crystal  space group  system  method  remark  result  observed
Al2GaB2P5  Cm  +4.5% uniaxial strain along [010]  PBEsol  without LO-TO splitting  top zone-centre optical mode 689 cm-1  -
monoclinic Zr3Ru2Ga4  No. 12  -  r2SCAN  -  absorptive part of the interband relative permittivity at 3 eV 15; absorptive part of the interband relative permittivity at 5 eV 9.5  -
trigonal Sr2CaO3  No. 164  calcium-site lithium, in the growth environment that most promotes this defect  r2SCAN with HSE06 band edges  -  defect formation energy E^f for a mid-gap Fermi level 0.27 eV  -
LaCdAsO  P4/nmm  carriers: holes  a thermal average over PBEsol's bands (fitted to HSE06's, with spin-orbit coupling)  -  m*h,cond (HSE06 bands) 0.483 mₑ  -
LiSrGaN2  C2/m  -  r2SCAN  -  calculated band-gap energy 2.49 eV  -
Sr2(NO3)(OH)3  P-62m  -  HSE06  -  calculated band-gap energy 4.74 eV  -
Pd(111) deposited on InTaO4(010) (wolframite structure)  -  -  r2SCAN+rVV10 with HSE06 band edges  -  electron barrier height 2.39 eV  -
calcium ferrite-type CaAl2O4  No. 62  -  r2SCAN  -  energy gain upon hole self-trapping 0.73 eV; self-trapped hole level depth 2.08 eV  -
Sc2O3  -  neutral O vacancy, bixbyite, charge 0  HSE06  this method missed its lab check  defect formation energy (reference: ½ O2, isolated molecule) 6.74 eV  -
CaNpRh5P2  P4/mmm  -  r2SCAN  -  plasma energy 3.16 eV; rms electron group velocity at EF 3.91 ×10⁵ m/s; ρ·λ 20.9 ×10⁻¹⁶ Ω m²; minimum unscreened plasma frequency 2.82 eV; ωp,max 3.32 eV; figure of merit ρλ along the optimal transport axis 19.3 ×10⁻¹⁶ Ω m²  -
hexagonal Ba3Sc2TeO9  No. 186  mobile electrons  HSE06 with spin–orbit coupling  -  S (300 K, doping 1e+18 cm⁻³) -470 μV/K; S (300 K, doping 1e+19 cm⁻³) -276 μV/K; S (300 K, doping 1e+20 cm⁻³) -107 μV/K; S (300 K, doping 1e+21 cm⁻³) -23 μV/K  -
cubic calcium difluoride  No. 225  calcium-site yttrium, in the growth environment that most promotes this defect  r2SCAN with HSE06 band edges  further charges may be stable  E_form at the VBM (q = +1) -7.38 eV; E_form at the VBM (q = -1) 10.62 eV  -
triclinic C10H14CoN8O2  No. 2  -  r2SCAN+rVV10  -  electric field gradient (EFG) Vzz at cobalt nuclei -12.3 ×10²¹ V/m²; ηQ(Co) 0.60; Co NQCC (absolute value) 125 MHz; maximum cobalt nuclear quadrupole resonance (NQR) frequency 25.8 MHz; electric field gradient (EFG) Vzz at oxygen nuclei -11.4 ×10²¹ V/m²; ηQ(O) 0.74  -
rhombohedral Lu6MoO12  -  -  PBEsol0  -  calculated lowest direct band-gap energy E_dir 4.435 eV; polycrystalline shear modulus in the Voigt-Reuss-Hill approximation 75.55 GPa; Hill-averaged Young's modulus 197.6 GPa; single-crystal elastic constant C11 265.3 GPa; single-crystal elastic constant C12 140.6 GPa; single-crystal elastic constant C13 106.4 GPa  -
rhombohedral KTlB2Cl8  No. 148  -  r2SCAN+rVV10  -  calculated band-gap energy 5.85 eV  -
trigonal Sr3P6O6N8  No. 147  strontium-site erbium, Wyckoff 1a, (x, y, z) = (0, 0, 0), μi fixed by the compound's decomposition products  r2SCAN with HSE06 band edges  -  E_form at the VBM (q = +1) -0.77 eV; E_form at the VBM (q = 0) 3.49 eV; E_form at the VBM (q = -1) 6.23 eV; E_form at the VBM (q = -2) 11.15 eV; E_form at the VBM (q = -3) 14.17 eV  -
Ba3Hf2ZrO9  P-3m1  at 600 K  r2SCAN  -  size of cubic forces relative to harmonic forces in per cent for classical thermal motion 19; percentage of the inverse lifetime of heat-carrying phonons due to four-phonon collisions 26; coherence contribution to lattice thermal conductivity in percent 25  -
amorphous GeAsSe (atomic ratio Ge:As:Se = 25:10:65)  -  -  r2SCAN+rVV10  a learned potential made the glass  site-averaged As Born charge 1.57 e; site-averaged Ge Born charge 2.36 e; site-averaged Se Born charge -1.16 e  -
V3O5F  P2/m  -  r2SCAN+U  -  average QTAIM charge of V 2.16 e; average QTAIM charge of O -1.14 e; average QTAIM charge of F -0.77 e  -
orthorhombic GeS2  Fdd2  (111) surface, ending in S over Ge and S, from the bulk band edges  HSE06  -  surface IP 7.19 eV  -
Sc2Ni12P7  P-6  -  PBEsol+DMFT at 600 K with a fixed double counting, paramagnetic  -  DMFT-calculated electronic gap of the paramagnet 0.0 eV; DFT+DMFT mass enhancement factor 1.26; DMFT-calculated electronic heat capacity coefficient per f.u. 28.3 mJ/(mol K²); largest single-axis instantaneous local moment from dynamical mean-field theory 1.01 Bohr magnetons; largest dynamically screened local magnetic moment along a single axis in the paramagnetic phase (DMFT) 0.10 Bohr magnetons  -
amorphous As31Ge7Se62  -  -  r2SCAN+rVV10  a learned potential made the glass  site-averaged As Born charge 1.67 e; site-averaged Ge Born charge 2.45 e; site-averaged Se Born charge -1.12 e  -
tetragonal La3AgGa2  No. 123  -  r2SCAN  -  electronic DOS at the Fermi energy 0.77 per eV per atom  -
fcc Ar  Fm-3m  +1.6% biaxial strain in the (111) plane  GLLB-SC  -  calculated lowest direct band-gap energy E_dir 15.31 eV  unstrained Ar (fcc, Fm-3m): band gap = 14.2 eV
quartz (silicon(IV) oxide)  No. 154  (01-11)-oriented surface, O-terminated, with Si beneath, from the bulk band edges  r2SCAN  -  surface IP 8.35 eV  SiO2 (amorphous): surface ionisation energy = 9.4 eV
B3 beryllium telluride  -  -  HSE06  -  lattice parameter a 5.630 Å; mass per unit volume 5.085 g/cm³; avg. NN distance rNN 2.438 Å; minimum distance from Te to its nearest neighbors 2.438 Å; first-shell Te bond distance (max.) 2.438 Å  a = 5.627 Å (B3), density = 5.09 g/cm³ (zincblende, calculated (X-ray) density)
rhombohedral zirconium(IV) telluride  No. 166  -  rVV10  -  atomic volume 32.4 Å^3/atom  -
rhombohedral Mg2LaTaO6  No. 148  -  PBEsol  -  median optical excitation energy 7.842 eV  -
hexagonal LaFe6Si6  No. 191  -  r2SCAN  -  electronic DOS at the Fermi energy 0.36 per eV per atom  -
beta-strontium disilicide  No. 141  -  r2SCAN  -  width of the energy range where the principal components of Re ε differ in sign 0.00 eV; mean interband ε″ (800–2500 nm) 32  -
tetragonal Nb2MoGa2  No. 127  -  PET-OMAD-S (machine-learned potential)  -  polycrystalline shear modulus in the Voigt-Reuss-Hill approximation 84.62 GPa; Hill-averaged Young's modulus 219.5 GPa; single-crystal elastic constant C11 251.7 GPa; single-crystal elastic constant C12 186.9 GPa; single-crystal elastic constant C13 120.3 GPa; single-crystal elastic constant C33 266.4 GPa  -
rhombohedral Li2MgHg4Cd  No. 166  -  r2SCAN  -  partial DOS of Hg 5d states at EF per eV and Hg atom 0.008; partial DOS of Cd 4d states at EF per eV and Cd atom 0.004  -